DFT results

Compound & Space group & Method & Remark & Result \\
\hline
Pd$_{2}$Se$_{3}$ & #60 & r²SCAN+rVV10 & - & conventional cell volume 389.8 Å³; number of atoms in the cell 20 \\
AlCoHfIr & #119 & r2SCAN & - & conventional cell volume 118.6 Å³; number of formula units Z 2 \\
wurtzite BeO & - & PBE & - & conventional cell volume (4 atoms) 28.51 Å³ \\
CrCu$_{4}$Se$_{5}$ & #164 & r²SCAN+rVV10 & - & cell volume 195.0 Å³; number of formula units Z 1 \\
CrGeOS & Amm2 & r²SCAN+rVV10 & - & unit-cell volume 119.4 Å³; number of atoms in the cell 8 \\
Pt3Pd2Ni3Si4 & Pm & PBE & - & unit cell volume (Z = 1) 162.4 Å³ \\
Co$_{2}$Fe$_{3}$Ni & #123 & MEAM (force field) & - & cell volume 69.66 Å³; number of formula units Z 1; volume per atom 11.61 Å³ \\
ordered In$_{0.5}$Al$_{0.5}$P & #115 & LDA & - & unit cell volume (4 atoms) 88.82 Å³ \\
Al$_{4}$AuCu & #141 & r2SCAN & - & unit cell volume (24 atoms) 406.1 Å³ \\
Hg$_{4}$SSe$_{3}$ & #215 & Stillinger-Weber (force field) & - & volume of the conventional unit cell 218.8 Å³; number of formula units Z 1; volume per atom 27.35 Å³ \\
CuPt-ordered Ga$_{0.5}$Al$_{0.5}$As & - & PBEsol & - & cell volume V (hexagonal axes, 12 atoms) 276.0 Å³; volume per atom 23.00 Å³ \\
BeHg$_{2}$SeTe$_{2}$ & #44 & SevenNet-0+D3(BJ) (machine-learned potential) & doubtful: it relaxed to a cell whose proportions differ from the given one's by over 8% & cell volume V (Z = 2) 330.6 Å³ \\
PPt$_{3}$Y & #99 & r²SCAN+SOC & - & volume of the conventional unit cell (Z = 1) 86.43 Å³ \\
Nb$_{2}$Ni$_{15}$Sc$_{3}$ & #166 & PBE & - & volume of the unit cell (hexagonal axes) 753.6 Å³; number of atoms in the cell 60 \\
MgS$_{2}$Zn & #31 & HSE06 & - & cell volume V 170.5 Å³; number of formula units Z 2; volume per atom 21.31 Å³ \\
Mn$_{3}$NZn & #221 & PBEsol & - & conventional cell volume 51.92 Å³; number of atoms in the cell 5; volume per atom 10.38 Å³ \\